DFT results

According to PBEsol+DMFT at 600 K with a fixed double counting, tetragonal Mn1 Nb2 in I4/mmm, no. 139 (double counting: fixed, bands: pbesol, kelvin: 600) has a magnetic-ion PDOS normalized to the total DOS at the poorer DMFT gap edge (0 when the gap is absent or determined by a wide band) of 0.00 %. According to r²SCAN-L, Hf2CN in Pmm2 has a V/N of 12.0 A^3/atom. At the r²SCAN+rVV10 level, orthorhombic Ba1 Ga2 Se4 in Cccm, no. 66 shows a pressure derivative of the highest mode frequency of 4.4 cm-1/GPa, a −∂ln ν/∂ln V for the topmost phonon mode of 0.48, a lowest Grüneisen parameter among modes from 50 cm-1 upward of -0.3 and a K of 32 GPa. According to DFT (r2SCAN), rhombohedral Al3 Pd4 Zn1 in R$\bar{3}$m, no. 166 has an average partial charge on palladium by Bader partitioning of -1.48 e, an average partial charge on zinc by Bader partitioning of 0.44 e and an average partial charge on aluminum by Bader partitioning of 1.82 e. According to DFT (r2SCAN), tetragonal Hf1 Ni3 Pt4 in I4/mmm, no. 139 has a total magnetic moment per atom of 0.34 Bohr magnetons per atom. At the hybrid DFT (HSE06) level, trigonal ordered Cd$_{0.2}$Zn$_{0.8}$Te in P3m1, no. 156 shows a calculated smallest direct gap of 1.86 eV and a calculated E$_{g}$ (with SOC) of 1.55 eV. According to PET-OMat-S (machine-learned potential), Cd4ZnS4Se in R3m has a C$_{44}$ of 16.41 GPa, a polycrystalline Poisson's ratio ν (Hill average) of 0.341, a v$_{L}$ (polycrystal) of 4.108 km/s, a S-wave velocity of the polycrystalline material of 2.020 km/s and a Θ$_{D}$ (elastic) of 229.0 K. According to DFT-PBEsol, orthorhombic Cu1 Hf1 Ir1 in Cmcm, no. 63 has a V/N of 15.8 A^3/atom. According to DFT (r2SCAN), MnRh2Zn6 in C2/m has a volume dependence of the magnetic moment, ∂ln m/∂ln V of 0.34 and a B of 131 GPa. According to r²SCAN+U, monoclinic Al1 Fe1 O5 P1 in P2$_{1}$/c, no. 14 (at 600 kelvin) has a phonon frequency at which cumulative κ$_{lat}$ reaches 50% of the total of 58 cm^-1 and a phonon frequency at which cumulative κ$_{lat}$ reaches 90% of the total of 196 cm^-1. At the hybrid DFT (HSE06) level, a Ge monovacancy in tetragonal Ag2 Ge1 Mg1 O4 in I$\bar{4}$, no. 82 (remark: further charges may be stable) shows a (2+/+) double donor level above the valence band of 0.27 eV, a (2+/+) double donor level below the conduction band of 1.71 eV, a (+/-) transition level above the valence band of 1.22 eV, a (+/-) transition level below the conduction band of 0.76 eV, a (-/2-) double acceptor level above the valence band of 1.82 eV and a (-/2-) double acceptor level below the conduction band of 0.16 eV. At the DFT-PBEsol level, a Cs dopant on a K site in cubic dipotassium hexafluoromanganate (1 of 8 replaced) shows a total magnetization of the cell of 12 μB and a highest spin moment of any atom of 2.484 μB.